DFT results

compound; space group; functional; states at the Fermi level per eV per atom of its element (La 5d); states at the Fermi level per eV per atom of its element (La 4f); states at the Fermi level per eV per atom of its element (Y 4d); states at the Fermi level per eV per atom of its element (Rh 4d); states at the Fermi level per eV per atom of its element (Pd 4d)
cubic LaYRhPd; F-43m, #216; r²SCAN; 0.59; 0.056; 0.42; 0.38; 0.14